HfTa2Ni2Si3 (Cmcm) | PBE | energy relative to competing phases: 7 meV per atom
RbLaOsO4 (P4/nmm, No. 129) | r2SCAN | maximum local moment m_max: 0.80 Bohr magnetons | volume magnetization μ_0M: 0.22 T | absolute DOS spin polarization at E_F: 98 % | energy gain of the FM state over the most stable alternative spin configuration: 1.2 meV per magnetic atom
chromium monoxide (Cmcm, No. 63), start: r²SCAN | G₀W₀@r²SCAN | E_g (G0W0/r2SCAN): 2.53 eV | minimum direct quasiparticle gap within a single spin channel (G_0W_0, r²SCAN starting point): 2.67 eV | spin splitting of the conduction band edge (r2SCAN+G0W0): 0.00 eV | exchange splitting of the valence band maximum from G₀W₀ on top of r²SCAN: 0.00 eV
fluorite-type platinum dialuminide (Fm-3m, No. 225), at 1.5 gigapascals | PBEsol | lowest optical phonon frequency at Γ (imaginary shown as negative): 243.6 1/cm | electron-phonon coupling strength λ: 0.402 | electronic mean free path at T = 300 K: 13.58 nm
Ti3VC2N2 (I4/mmm, No. 139) | r2SCAN | bulk modulus B_0: 293 GPa
thorium nitride iodide (P4/nmm, No. 129) | vdW-DF3-opt2 | mass density: 8.03 g/cc | energy relative to competing phases: -340 meV per atom
Mg2Cd (Fm-3m), on the lattice of Mg2Sn | r2SCAN | electron-phonon coupling strength λ: 0.368 | electronic mean free path at T = 300 K: 15.41 nm
AlB2N3 (I-4m2), +1% biaxial strain in the (100) plane, other dimensions held | PET-OMat-S (machine-learned potential) | ΔE vs. the undeformed cell: 3.424 meV per atom | mean biaxial stress (tension positive): 7.380 GPa
Hg2IBr3 (Pmc21) | r²SCAN+rVV10 | mass density: 6.32 g/cc | energy relative to competing phases: 3 meV per atom | energy of cohesion: 1.72 eV/atom
Sc3Pt3AlSi2 (P-62m, No. 189), compare: mixture | RPBE against the same mixture | RPBE reaction energy for formation from the competing phases: 19 meV per atom
CaYNi4 (F-43m, No. 216) | r2SCAN | mass density: 6.71 g/cc | energy relative to competing phases: 22 meV per atom | energy of cohesion: 4.38 eV/atom | total density of states (TDOS) at E_F: 0.96 per eV per atom
vanadium(III) oxyhydroxide (Pc, No. 7), transition: Néel | r²SCAN+U fit to orders, Monte Carlo | T_N from exchange constants fitted to spin-configuration energies: 141 K
Ni2F5 (P-1, No. 2) | r²SCAN+U | maximum local moment m_max: 1.72 Bohr magnetons | volume magnetization μ_0M: 0.45 T | energy gain of the FM state over the most stable alternative spin configuration: 3 meV per magnetic atom
sodium beryllate (Ibam, No. 72) | r2SCAN | mass density: 2.85 g/cc | energy relative to competing phases: -13 meV per atom | energy of cohesion: 4.40 eV/atom
M'-lutetium tantalate (P2/c, No. 13) | r²SCAN, of the electrons alone, at long wavelengths | index of refraction: 2.099 | linear birefringence: 0.082
ScAlN2 (R3m, No. 160), -1.6% uniaxial deformation along [1-100] | LDA (remark: doubtful) | harmonic average of the effective mass of holes over crystal directions: 2.181 m_0
TaBO4 (I41/amd) | PBE0 | net magnetic moment μ: 0.00 μ_B/atom
MnRh2P (Fm-3m, No. 225) | r2SCAN | mass density: 9.05 g/cc | energy relative to competing phases: 294 meV per atom | energy of cohesion: 4.78 eV/atom | total density of states (TDOS) at E_F: 0.30 per eV per atom
Pb3WO6 (P21/c) | r2SCAN | mass density: 9.75 g/cc | energy relative to competing phases: 66 meV per atom | energy of cohesion: 5.03 eV/atom
BaUO4 (R-3m) | HSE06 | calculated E_g (direct): 3.71 eV
cotunnite-type lead difluoride | r2SCAN | energy relative to competing phases: 27 meV per atom | energy of cohesion: 4.06 eV/atom; vs lab value: cohesive energy 244.2 kcal/mol (PbCl2 type)
Sr6Ni4Ga2O17 (C2, No. 5) | r²SCAN+U | net magnetic moment μ: 0.00 μ_B/atom
BiAlTeO6 (P312) | r²SCAN+D4 | mass density: 6.87 g/cc | energy relative to competing phases: -4 meV per atom
CsAgCl2 (Cmcm, No. 63) | PBEsol | mass density: 4.53 g/cc
Cs4VSiP4 (P42/m) | r2SCAN | enthalpy of formation: -0.60 eV/atom
potassium zirconium fluoride (C2/c, No. 15) | r2SCAN | net magnetic moment μ: 0.00 μ_B/atom
GdPtIn2 (Cmcm, No. 63) | r2SCAN | net magnetic moment μ: 1.82 μ_B/atom
fcc aluminum, (110)-plane biaxial strain: -0.5% | PBEsol (remark: doubtful: the k-mesh, or the interpolation on it, may be too coarse) | ΔE vs. the undeformed cell: 0.048 meV per atom | mean biaxial stress (tension positive): -0.368 GPa
thulium oxysulfide (P-3m1, No. 164) | r2SCAN | enthalpy of formation: -3.59 eV/atom
W2MoC3 (P-6m2, No. 187) | SevenNet-0 (machine-learned potential) | average volume per atom: 10.5 A^3/atom
Mn6Fe3Ga (I41md, No. 109) | r2SCAN | mass density: 7.00 g/cc | energy relative to competing phases: 47 meV per atom | energy of cohesion: 3.64 eV/atom | total density of states (TDOS) at E_F: 0.59 per eV per atom
D022-MgAl3 | r2SCAN | enthalpy of formation: 0.02 eV/atom